{"formula": "Ba2Mg12Zn7", "sg": "P-6", "xc": "r2SCAN meta-GGA", "mean Bader basin volume V_Bader of Ba [Å^3]": 29.3, "mean Bader basin volume V_Bader of Mg [Å^3]": 9.7, "mean Bader basin volume V_Bader of Zn [Å^3]": 43.5}